Calculated properties

| Compound | Space group | System | measured | Theory | Remark | Result |
|---|---|---|---|---|---|---|
| Cs2Ca3Br8 | C2/m | - | - | r2SCAN+rVV10 | - | energy of formation -2.22 eV/atom |
| Y3ZnGa3Sn2 | P-62m | - | - | r2SCAN | - | field gradient Vzz (Ga) -3.96 ×10²¹ V/m²; field gradient's asymmetry (Ga) 0.93; quadrupole coupling size (Ga) 16.4 MHz; highest NQR line (Ga) 9.28 MHz; field gradient Vzz (Sn) -15.8 ×10²¹ V/m²; field gradient's asymmetry (Sn) 0.00 |
| Na2AuInCl6 | P1 | - | - | r2SCAN+rVV10 | - | nearest neighbours (Au–Cl) 2.29 Å; nearest neighbours (In–Cl) 2.47 Å; nearest neighbours (Na–Cl) 2.72 Å |
| Hf3ZrSb2As2 | P3m1 | - | - | r2SCAN | - | energy of formation -0.98 eV/atom |
| Ca2TiSn2O8 | C2/m | - | - | r2SCAN | - | volume 13.3 Å³/atom |
| CoZn2Si | P21 | - | - | r2SCAN | - | density 7.36 g/cm³; energy above competing phases 40 meV/atom; states at Fermi level 0.20 per eV per atom |
| InSbSe3 | Pnma | - | - | G0W0 from r2SCAN (with r2SCAN's spin-orbit coupling added) | - | computed least direct gap by G0W0 with spin-orbit coupling 1.73 eV; computed excess of the least direct gap over the band gap by G0W0 with spin-orbit coupling 0.19 eV |
| Ba2VBr6 | P21/c | - | - | r2SCAN+U+rVV10 | - | net moment 0.00 μB/atom |
| Sc2SbO | Pmmn | - | - | r2SCAN | metallic, and in good metals electrons carry most of the heat | bulk over shear modulus 3.12; longitudinal sound speed 5.30 km/s; transverse sound speed 2.51 km/s; mean sound speed 2.83 km/s; Debye temperature 321 K; minimum lattice thermal conductivity 0.84 W/(m K) |
| SnPb2STe2 | Imm2 | - | - | PET-MAD-S 1.6 (machine-learned potential) | - | energy of formation -0.46 eV/atom |
| Y2Rh5InGa2 | P4/mbm | - | - | r2SCAN | - | reflectance (450 nm) 44 %; reflectance (550 nm) 56 %; reflectance (633 nm) 59 %; reflectance (650 nm) 60 % |
| Sc3Co4Pd2In3 | P-3m1 | - | - | r2SCAN | - | volume 16.2 Å³/atom |
| Pd3Cd | Pmm2 | - | - | PBEsol | - | volume 15.5 Å³/atom |
| InSeS | C2/m | - | - | rVV10 | - | energy of formation -0.49 eV/atom |
| I4/mcm V5Si3(110) on P-4m2 InGaAs2(100) [zincblende (110)] | - | - | - | r2SCAN+rVV10 | this method failed a lab check: work of separation | work of separation 2.39 J/m² |
| FrTlBr2 | R-3m | - | - | r2SCAN+rVV10 shifted to the HSE06 gap | - | onset of direct absorption at 1 per μm 4.29 eV; computed onset above band gap 0.44 eV; onset of direct absorption at 10 per μm 4.80 eV; direct absorption at 589 nm 0.00 per μm; efficiency of an ideal solar cell 0.5 μm thick by direct absorption 0.0 % |
| Y3Ag4MnS8 | C2/m | - | - | r2SCAN | - | hole mass (at 12° from a) 0.53 m_e; hole mass (along b) 0.77 m_e; hole mass (at 12° from the normal to the ab plane) 0.99 m_e |
| chalcopyrite ZnSiAs2 | I-42d | holes | - | r2SCAN+SOC | - | highest power factor over relaxation time (300 K) 9.5 ×10¹⁰ W/(m K² s); highest power factor over relaxation time (600 K) 34 ×10¹⁰ W/(m K² s); highest power factor over relaxation time (900 K) 65 ×10¹⁰ W/(m K² s) |
| La2Au7Al12 | P-3 | - | - | r2SCAN | - | volume 18.8 Å³/atom |
| Lu3NbO7 | P-1 | valence-band holes | - | r2SCAN+SOC | - | Seebeck coefficient at 900 K (doping 1e+18 per cm³) 800 μV/K; Seebeck coefficient at 900 K (doping 1e+19 per cm³) 602 μV/K; Seebeck coefficient at 900 K (doping 1e+20 per cm³) 404 μV/K; Seebeck coefficient at 900 K (doping 1e+21 per cm³) 208 μV/K |
| AlIrO4 | Cmmm | - | - | HSE06 | - | sizes of the largest moments within atomic spheres (Ir) 0.85 μB; sizes of the largest moments within atomic spheres (O) 0.15 μB |
| millerite (NiS) | R3m | - | a = 9.616, c = 3.152 Å (millerite) | optB88-vdW | - | lattice constant a 9.590 Å; lattice constant c 3.162 Å |
| TaSe2Br2 | P-1 | - | - | r2SCAN+rVV10 | - | energy of formation -0.82 eV/atom |
| Zr6CoSe2 | P-62m | - | - | r2SCAN | - | states at the Fermi level 0.54 per eV per atom |